Computed values

r2SCAN + spin-orbit coupling gives hole-type charge carriers in trigonal Ge$_2$La$_3$O$_{14}$SbZn$_3$ (P321) (remark: The holes are so heavy that they may hop rather than move in bands, which the calculation assumes) a Seebeck coefficient S at T = 900 K and doping concentration 1e+18 cm⁻³ of 835 μV K⁻¹, a Seebeck coefficient S at T = 900 K and doping concentration 1e+19 cm⁻³ of 637 μV K⁻¹, a Seebeck coefficient S at T = 900 K and doping concentration 1e+20 cm⁻³ of 439 μV K⁻¹ and a Seebeck coefficient S at T = 900 K and doping concentration 1e+21 cm⁻³ of 241 μV K⁻¹.

HSE06 + spin-orbit coupling predicts that electrons in CaAuScSe3 (P21/m) has a Seebeck coefficient S at T = 900 K and doping concentration 1e+18 cm⁻³ of -8 μV K⁻¹, a Seebeck coefficient S at T = 900 K and doping concentration 1e+19 cm⁻³ of -72 μV K⁻¹ and a Seebeck coefficient S at T = 900 K and doping concentration 1e+20 cm⁻³ of -145 μV K⁻¹.